Calculated properties

Compound, Symmetry, Theory, Result
Ni3GeSe2S2, C2, r²SCAN, mean on-site interatomic force constant (IFC) for Ni 112 N/m; mean on-site interatomic force constant (IFC) for Ge 179 N/m; mean on-site interatomic force constant (IFC) for Se 143 N/m; mean on-site interatomic force constant (IFC) for S 161 N/m
AlVO3, P21/m, r2SCAN+U, mean on-site interatomic force constant (IFC) for Al 400 N/m; mean on-site interatomic force constant (IFC) for V 321 N/m; mean on-site interatomic force constant (IFC) for O 268 N/m
ordered Cr2Se1.5S1.5, R3, r²SCAN, mean on-site interatomic force constant (IFC) for Cr 166 N/m; mean on-site interatomic force constant (IFC) for Se 142 N/m; mean on-site interatomic force constant (IFC) for S 144 N/m
CaSe2O5, Pbcn, r²SCAN, mean on-site interatomic force constant (IFC) for Ca 139 N/m; mean on-site interatomic force constant (IFC) for Se 533 N/m; mean on-site interatomic force constant (IFC) for O 227 N/m
rhombohedral CoZrF6, R-3, r2SCAN+U, mean on-site interatomic force constant (IFC) for Co 207 N/m; mean on-site interatomic force constant (IFC) for Zr 470 N/m; mean on-site interatomic force constant (IFC) for F 123 N/m
BaVF6, P-1, r2SCAN+U, mean on-site interatomic force constant (IFC) for Ba 81 N/m; mean on-site interatomic force constant (IFC) for V 552 N/m; mean on-site interatomic force constant (IFC) for F 122 N/m
6H-CdI2, P3m1, r2SCAN+rVV10, mean on-site interatomic force constant (IFC) for Cd 55 N/m; mean on-site interatomic force constant (IFC) for I 53 N/m
Ba2SrB2O6, C2/m, r²SCAN, mean on-site interatomic force constant (IFC) for Ba 94 N/m; mean on-site interatomic force constant (IFC) for Sr 153 N/m; mean on-site interatomic force constant (IFC) for B 590 N/m; mean on-site interatomic force constant (IFC) for O 273 N/m
MnPO4·H2O, C2/c, r2SCAN+U, mean on-site interatomic force constant (IFC) for Mn 344 N/m; mean on-site interatomic force constant (IFC) for H 248 N/m; mean on-site interatomic force constant (IFC) for P 970 N/m; mean on-site interatomic force constant (IFC) for O 390 N/m
NbY3O7, C2221, r²SCAN, mean on-site interatomic force constant (IFC) for Y 214 N/m; mean on-site interatomic force constant (IFC) for Nb 464 N/m; mean on-site interatomic force constant (IFC) for O 191 N/m
CsBiSe2O8, R-3, r²SCAN, mean on-site interatomic force constant (IFC) for Cs 26 N/m; mean on-site interatomic force constant (IFC) for Bi 164 N/m; mean on-site interatomic force constant (IFC) for Se 919 N/m; mean on-site interatomic force constant (IFC) for O 242 N/m
fluorite-type Ga2Pt, -, r²SCAN, mean on-site interatomic force constant (IFC) for Pt 138 N/m; mean on-site interatomic force constant (IFC) for Ga 99 N/m
ilmenite-type ZnGeO3, R-3, r²SCAN, mean on-site interatomic force constant (IFC) for Zn 146 N/m; mean on-site interatomic force constant (IFC) for Ge 437 N/m; mean on-site interatomic force constant (IFC) for O 253 N/m
Ta2Sr3O8, C2/c, r²SCAN, mean on-site interatomic force constant (IFC) for Sr 142 N/m; mean on-site interatomic force constant (IFC) for Ta 569 N/m; mean on-site interatomic force constant (IFC) for O 209 N/m
SmAsO4, I41/a, r²SCAN, mean on-site interatomic force constant (IFC) for Sm 218 N/m; mean on-site interatomic force constant (IFC) for As 753 N/m; mean on-site interatomic force constant (IFC) for O 260 N/m
Ta7LuO19, P-6c2, r²SCAN, mean on-site interatomic force constant (IFC) for Lu 126 N/m; mean on-site interatomic force constant (IFC) for Ta 498 N/m; mean on-site interatomic force constant (IFC) for O 249 N/m
Sr2Fe2O5, Ima2, r2SCAN+U, mean on-site interatomic force constant (IFC) for Sr 131 N/m; mean on-site interatomic force constant (IFC) for Fe 280 N/m; mean on-site interatomic force constant (IFC) for O 165 N/m
VNaCs2F6, C2/m, r2SCAN+U, mean on-site interatomic force constant (IFC) for Cs 39 N/m; mean on-site interatomic force constant (IFC) for Na 64 N/m; mean on-site interatomic force constant (IFC) for V 409 N/m; mean on-site interatomic force constant (IFC) for F 89 N/m
RhNiP, P4/nmm, r²SCAN, mean on-site interatomic force constant (IFC) for Ni 196 N/m; mean on-site interatomic force constant (IFC) for Rh 164 N/m; mean on-site interatomic force constant (IFC) for P 207 N/m
barite-type BeBaF4, -, r²SCAN, mean on-site interatomic force constant (IFC) for Ba 99 N/m; mean on-site interatomic force constant (IFC) for Be 313 N/m; mean on-site interatomic force constant (IFC) for F 130 N/m
BN, P-6m2, r2SCAN+rVV10, mean on-site interatomic force constant (IFC) for B 633 N/m; mean on-site interatomic force constant (IFC) for N 656 N/m
HgAsP, P3m1, r2SCAN+rVV10, mean on-site interatomic force constant (IFC) for Hg 10 N/m; mean on-site interatomic force constant (IFC) for As 174 N/m; mean on-site interatomic force constant (IFC) for P 170 N/m
AgGaSe2O8, C2/m, r²SCAN, mean on-site interatomic force constant (IFC) for Ag 43 N/m; mean on-site interatomic force constant (IFC) for Ga 254 N/m; mean on-site interatomic force constant (IFC) for Se 912 N/m; mean on-site interatomic force constant (IFC) for O 268 N/m
Be4BaLi2O6, P4/ncc, r²SCAN, mean on-site interatomic force constant (IFC) for Li 79 N/m; mean on-site interatomic force constant (IFC) for Ba 125 N/m; mean on-site interatomic force constant (IFC) for Be 255 N/m; mean on-site interatomic force constant (IFC) for O 248 N/m